Simulation summary

Task: estimate the r²SCAN+U result for CoSeO4·H2O (C2/c).
Answer: magnetic moment 0.00 μB/atom

Q: What does r²SCAN give for a stannite-type CuZn2InS4(102) slab?
A: The surface energy is 0.56 J/m2.

Task: estimate the r²SCAN result for Rh2Ir (#71).
Answer: density 15.82 g/cm³, mean distance to the nearest neighbour 2.680 Å, lattice constant a 2.700 Å, lattice constant b 3.824 Å, lattice constant c 8.091 Å and mean distance from the Ir site to its 12 nearest neighbours 2.698 Å

Task: estimate the r²SCAN result for AgPbAsS3 (P21/c).
Answer: hole mass (at 19° from a) 0.79 m_e, hole mass (along b) 3.3 m_e and hole mass (at 19° from the normal to the ab plane) 4.1 m_e

Task: estimate the r²SCAN+rVV10 result for ZrTi6Sn4 (#194).
Answer: shear modulus 68 GPa and Young's modulus 169 GPa

Q: What does r²SCAN+rVV10 give for C7H5MnNO5 (P21/c)?
A: The computed band gap is 1.70 eV.

Q: What does HSE give for a Sn dopant on a Bi site in BiScO4 (#65) (remark: further charges may be stable)?
A: The transition level above valence band (0/-1) is 0.73 eV and the transition level below conduction band (0/-1) is 1.02 eV.

Task: estimate the r²SCAN+SOC result for hole transport in Rb2PtAs2 (#63) (remark: The undoped crystal's own electrons and holes change the coefficient by 10 μV/K or more up to 10¹⁹ per cm³ at 600 K and up to 10²⁰ at 900 K, and the second set's often at heavier doping and lower temperature too. Those values, of which some even have their sign reversed, hang on the gap, and on giving electrons and holes the same relaxation time. r2SCAN usually makes a gap too narrow).
Answer: Seebeck coefficient at 600 K (doping 1e+18 per cm³) 166 μV/K, Seebeck coefficient at 600 K (doping 1e+19 per cm³) 455 μV/K, Seebeck coefficient at 600 K (doping 1e+20 per cm³) 282 μV/K and Seebeck coefficient at 600 K (doping 1e+21 per cm³) 67 μV/K

Task: estimate the r²SCAN result for Zn4Ti3Ge3O16 (#1).
Answer: volume 10.5 Å³/atom

Q: What does HSE give for ScMg3 (#194)?
A: The density of states within about 0.2 eV of the Fermi level is 0.766 states/eV per atom.

Task: estimate the r²SCAN with HSE06 band edges result for a Mg dopant on a La site in La3GaO6 (#36) (8b (0.19, 0.39, 0.04)) (remark: further charges may be stable).
Answer: transition level above valence band (+1/-1) 1.42 eV and transition level below conduction band (+1/-1) 4.06 eV

Q: What does r²SCAN give for Ca11Fe2N10 (#8)?
A: The vibrational free energy (50 K) is 57 meV/atom, the vibrational free energy (100 K) is 56 meV/atom, the vibrational free energy (200 K) is 45 meV/atom, the vibrational free energy (298 K) is 27 meV/atom, the vibrational free energy (600 K) is -69 meV/atom and the vibrational free energy (1000 K) is -251 meV/atom.